Compound	Symmetry	Method	Bulk modulus B [GPa]	expt.
Hf₂Mn₃Al	P6₃/mmc	r²SCAN	97	-
Mg₂Cd₂STe₃	Cm	PBEsol	42	-
BaAgIn₄	Cmcm	PBEsol	47	-
Ag₃V₄O₁₂	P1	r²SCAN	71	-
skutterudite rhodium triantimonide	-	PBE+D3	98	bulk modulus 95 GPa (skutterudite, powder, 298 K, Birch fit below 10 GPa, B0' fixed at 6, high-pressure XRD)
α-niobium subcarbide	Pnma	r²SCAN	238	-
LiCuIn₂Se₄	I4̄	r²SCAN	46	-
CoGaSn	F4̄3m	r²SCAN	120	-
BaSrNiCu	R3m	r²SCAN+rVV10	24	-
Sr₅La₃Ru₄Ta₄O₂₄	P1	r²SCAN	182	-
BaAgSb	P-6m2	PBEsol	46	-
Cu2Ga2Se2TeS	C2	PBEsol	70	-
Li₂HfTeO₆	R3	r²SCAN	139	-
Tl₃BiS₄	I4/mmm	LDA	59	-
SrMg	Pm-3m	r²SCAN+rVV10	21	-
V₈MoGe	P2/m	r²SCAN	189	-